r2SCAN meta-GGA predicts that Ag₅NaF₆ [#12] has an energy above hull (E_hull) of 14 meV/atom, a crystal binding energy relative to isolated atoms of 3.17 eV per atom and a mass density of 6.63 g/cm³.

r2SCAN meta-GGA predicts that PdAcTeO₆ [#163] has an energy above hull (E_hull) of 13 meV/atom, a crystal binding energy relative to isolated atoms of 4.74 eV per atom, a mass density of 7.00 g/cm³ and a formation energy E_f calculated with spin–orbit coupling (SOC) of -1.737 eV per atom.

r2SCAN+rVV10 predicts that TaHPo2 [R3m] has an energy above hull (E_hull) of 0.0 meV/atom, a crystal binding energy relative to isolated atoms of 4.12 eV per atom, a mass density of 11.29 g/cm³ and a formation energy E_f calculated with spin–orbit coupling (SOC) of -0.141 eV per atom.

r2SCAN+U gives Cu₃PbTeO₇ [#62] an energy above hull (E_hull) of 4 meV/atom, a mass density of 7.18 g/cm³ and a formation energy E_f calculated with spin–orbit coupling (SOC) of -1.022 eV per atom.

r2SCAN meta-GGA gives WBiO₄F [#12] an energy above hull (E_hull) of 41 meV/atom, a crystal binding energy relative to isolated atoms of 5.34 eV per atom, a mass density of 6.31 g/cm³ and a formation energy E_f calculated with spin–orbit coupling (SOC) of -2.040 eV per atom.

r2SCAN+U+rVV10 gives CsCo2ScCl8 [C2/m] an energy above hull (E_hull) of 82 meV/atom and a mass density of 2.87 g/cm³.

r2SCAN+U gives Tl2NiAsF6 [P-1] an energy above hull (E_hull) of 171 meV/atom, a mass density of 6.65 g/cm³ and a formation energy E_f calculated with spin–orbit coupling (SOC) of -1.881 eV per atom.

r2SCAN meta-GGA gives AuBa₈Ge₂ [#12] an energy above hull (E_hull) of 66 meV/atom, a crystal binding energy relative to isolated atoms of 2.94 eV per atom, a mass density of 5.10 g/cm³ and a formation energy E_f calculated with spin–orbit coupling (SOC) of -0.441 eV per atom.

r2SCAN+rVV10 predicts that AgBSe₂ [#8] has an energy above hull (E_hull) of 122 meV/atom, a crystal binding energy relative to isolated atoms of 3.77 eV per atom and a mass density of 4.91 g/cm³.

r2SCAN+rVV10 gives TaSrRbSe₄ [#11] an energy above hull (E_hull) of 3 meV/atom, a crystal binding energy relative to isolated atoms of 4.62 eV per atom, a mass density of 4.91 g/cm³ and a formation energy E_f calculated with spin–orbit coupling (SOC) of -1.485 eV per atom.

r2SCAN meta-GGA predicts that sodium cadmium orthophosphate (NaCdPO₄) [#62] has an energy above hull (E_hull) of 0.0 meV/atom, a crystal binding energy relative to isolated atoms of 4.63 eV per atom and a mass density of 4.29 g/cm³.

r2SCAN+rVV10 gives Pb₂Li₂O₃ [#14] an energy above hull (E_hull) of 90 meV/atom, a crystal binding energy relative to isolated atoms of 4.07 eV per atom, a mass density of 6.68 g/cm³ and a formation energy E_f calculated with spin–orbit coupling (SOC) of -1.437 eV per atom.